{"compound": "Co₈Si", "space_group": "#139", "method": "PBEsol+DMFT", "largest local d moment surviving at long times in the paramagnet [μ_B]": 0.675, "maximum instantaneous local moment of a d shell [μ_B]": 1.575, "effective mass enhancement": 2.118}
{"compound": "TaNi₂B₄", "space_group": "#71", "method": "PBEsol+DMFT", "largest local d moment surviving at long times in the paramagnet [μ_B]": 0.066, "maximum instantaneous local moment of a d shell [μ_B]": 1.057, "effective mass enhancement": 1.178}
{"compound": "TaCo₃", "space_group": "#139", "method": "PBEsol+DMFT", "largest local d moment surviving at long times in the paramagnet [μ_B]": 0.306, "maximum instantaneous local moment of a d shell [μ_B]": 1.460, "effective mass enhancement": 1.525}
{"compound": "NbCo2Zn", "space_group": "Fm-3m", "system": "+2.4% biaxial strain in the (001) plane", "method": "PBEsol+DMFT", "largest local d moment surviving at long times in the paramagnet [μ_B]": 0.365, "maximum instantaneous local moment of a d shell [μ_B]": 1.736, "effective mass enhancement": 1.678}